Simulation summary

crystal & case & method & work of adhesion at the interface with Mg(0001) calculated with the r2SCAN functional [J/m²] & wetting ratio Wad/2γ with Mg(0001) (r²SCAN) & interface energy γ_int with the (0001) face of magnesium from r²SCAN [J/m²] \\
\hline
β-SiB3 & partner: Mg(0001), face: (0 1 1) & r2SCAN & 2.35 & 1.93 & 1.01 \\